Calculated properties

When VZr2S6 in P-31m is calculated with PBEsol+DMFT, the Sommerfeld coefficient γ is 44.703 mJ/(mol K²).